Simulation summary

HSEsol run on orthorhombic Ga1 Na1 Se1 Te1 (I2_12_12_1) finished: magnetic moment per formula unit = 0.00 μB
r2SCAN+rVV10 run on CdI2-type PdTe2 finished: magnetic moment per formula unit = 0.00 μB
DFT (r2SCAN) run on monoclinic Ca2 Gd2 O5 (C2/m) finished: magnetic moment per formula unit = 0.00 μB
AM05 run on CaCu5-type LaNi5 finished: magnetic moment per formula unit = 1.25 μB
DFT (LDA) run on WC-type VN (P-6m2) finished: magnetic moment per formula unit = 0.00 μB
r2SCAN+rVV10 run on barite-type BaSeO4 finished: magnetic moment per formula unit = 0.00 μB
DFT (r2SCAN) run on orthorhombic Ga1 Ir4 Sc5 (Pmma) finished: magnetic moment per formula unit = 0.00 μB
DFT (r2SCAN) run on Heusler Co2MnGa (Fm-3m) finished: magnetic moment per formula unit = 4.40 μB
r2SCAN+rVV10 run on monoclinic As1 In1 Te3 (P2_1/c) finished: magnetic moment per formula unit = 0.00 μB
DFT (r2SCAN) run on trigonal Fe4 Hf1 Ta1 (P-3m1) (remark: doubtful: two programs disagree under PBEsol) finished: magnetic moment per formula unit = 7.97 μB
r2SCAN+rVV10 run on rutile SnO2 (P42/mnm) finished: magnetic moment per formula unit = 0.00 μB
DFT (r2SCAN) run on monoclinic As4 Hf1 Sc2 Ti1 (P2/m) finished: magnetic moment per formula unit = 0.00 μB
DFT (r2SCAN) run on orthorhombic N3 Nb1 O2 Zr2 (Cmcm) finished: magnetic moment per formula unit = 0.00 μB
DFT (r2SCAN) run on orthorhombic Sc1 Te1 Y1 Zr3 (Cmcm) finished: magnetic moment per formula unit = 0.00 μB
r2SCAN+U run on calcium-ferrite-type NaCr2O4 finished: magnetic moment per formula unit = 5.00 μB
DFT (PBE) run on tetragonal Fe2 Pt1 Ru1 (P4/mmm) (remark: not the ground state; doubtful: it relaxed to a cell whose proportions differ from the given one's by over 8%) finished: magnetic moment per formula unit = 7.36 μB
DFT (r2SCAN) run on monoclinic Co2 Fe1 (C2/m) finished: magnetic moment per formula unit = 6.64 μB
DFT (LDA) run on tetragonal Al2 Co1 Ni1 (P4/mmm) finished: magnetic moment per formula unit = 0.20 μB
DFT (r2SCAN) run on monoclinic Hg1 Na2 S2 (C2/m) finished: magnetic moment per formula unit = 0.00 μB
DFT (r2SCAN) run on FeIrAl2 (Fm-3m) finished: magnetic moment per formula unit = 0.11 μB
r2SCAN+rVV10 run on rhombohedral B2 O6 S1 (R32) finished: magnetic moment per formula unit = 0.00 μB
DFT (r2SCAN) run on Cs2BaSb (F-43m) finished: magnetic moment per formula unit = 0.00 μB
HSE06+D3 run on MoSi2-type OsAl2 finished: magnetic moment per formula unit = 0.00 μB
r2SCAN+rVV10 run on hexagonal Cs1 Mo3 Te3 (P6_3/m) finished: magnetic moment per formula unit = 0.00 μB